Calculated properties

Compound  Space group  Method  Result
LaFeP  P4/nmm  r2SCAN+rVV10  magnetic moment 0.00 μB/formula unit
Na2Be2O3  I213  r2SCAN meta-GGA  total magnetic moment 0.00 μB per formula unit